Simulation summary

Ta2S5 in Cmmm, orthorhombic was studied in DFT (PBE), where its unit cell volume equals 342.2 Å³, its number of atoms in the cell equals 14 and its volume per atom equals 24.44 Å³.

Within r2SCAN+rVV10, Pb2RbF5 in I4/mcm, tetragonal is found to have a unit cell volume of 584.0 Å³ and a number of atoms in the cell of 32.

CsCP in R3m, rhombohedral was studied in PBEsol+D3(BJ), where its unit cell volume (hexagonal axes, 9 atoms) equals 329.8 Å³.

AlGa3As3Sb in Pm, monoclinic was studied in PET-OMat-S (machine-learned potential), where its unit cell volume equals 202.4 Å³, its number of atoms in the cell equals 8 and its volume per atom equals 25.31 Å³.

Within PET-OMat-S (machine-learned potential), InK2RbCl4 in P2/m, monoclinic is found to have a unit cell volume (Z = 1) of 272.7 Å³ and a volume per atom of 34.09 Å³.

Within optB88-vdW, Ti3Nb3Al2C4 in P-3m1 is found to have a unit cell volume of 158.1 Å³, a number of formula units Z of 1 and a volume per atom of 13.18 Å³.

Within r2SCAN meta-GGA, SnAlLiF6 in R3m, rhombohedral is found to have a unit cell volume (hexagonal axes) of 344.5 Å³, a number of atoms in the cell of 27 and a volume per atom of 12.76 Å³.

Within PET-OMat-S (machine-learned potential), SnCuBa in Imm2, orthorhombic is found to have a unit cell volume of 342.0 Å³, a number of atoms in the cell of 12 and a volume per atom of 28.50 Å³.